wurtzite ZnO in P6<sub>3</sub>mc, #186 by r2SCAN -> density 5.721 g/cm³, mean distance to the nearest neighbour 1.970 Å, lattice constant a 3.235 Å, lattice constant c 5.212 Å, mean distance from the Zn site to its 4 nearest neighbours 1.972 Å [experiment: density 5.606 g/cm³ (zincite), a = 3.249, c = 5.207 Å (wurtzite, 300 K)]
AuSbO<sub>3</sub> in C2/m, #12, electrons by HSE06+SOC -> Seebeck coefficient at 600 K (doping 1e+18 per cm³) -367 μV/K, Seebeck coefficient at 600 K (doping 1e+19 per cm³) -282 μV/K, Seebeck coefficient at 600 K (doping 1e+20 per cm³) -115 μV/K
NaUI<sub>4</sub>Br<sub>2</sub> in C2, #5 by r2SCAN+U -> band centre from the valence band top (filled shells, Br 4p) -1.95 eV
Li4InAsO6 in C2, N on O's site, site 4c at 0.22 0.3 0.73 by HSE06 -> transition level above valence band (+1/0) 1.02 eV, transition level below conduction band (+1/0) 3.87 eV, transition level above valence band (0/-1) 2.27 eV, transition level below conduction band (0/-1) 2.62 eV
Mn<sub>3</sub>FeZn<sub>2</sub>Al<sub>2</sub> in Fmmm, #69 by PBEsol -> lattice constant a 7.130 Å, lattice constant b 7.492 Å, lattice constant c 7.522 Å, density 6.701 g/cm³, mean distance to the nearest neighbour 2.586 Å
Sr<sub>2</sub>FeScO<sub>5</sub> in Cmc2<sub>1</sub>, #36 by r2SCAN+U -> calculated band gap 3.11 eV
SrZnWO<sub>5</sub> in C2/c, #15 by PET-OMat-S (machine-learned potential) -> lowest optical phonon at the zone centre (negative if imaginary) 62.25 cm⁻¹
SrGa<sub>2</sub>Cl<sub>8</sub> in P2/c, #13 by r2SCAN+rVV10 -> quadrupole coupling size (Ga) 7.04 MHz, highest NQR line (Ga) 3.64 MHz